{"formula": "melt-quenched amorphous SiC0.37 (2.223 g/cc)", "xc": "r2SCAN+rVV10", "remark": "a learned potential made the glass", "phonon contribution to the entropy at 300 K [k_B per atom]": 1.92, "zero-point vibrational energy (ZPVE) [meV/atom]": 76.3}